Computed values

Q: What does PBE+U give for BiMnF6 [Cmme]?
A: The conventional cell volume (Z = 4) is 437.1 Å³.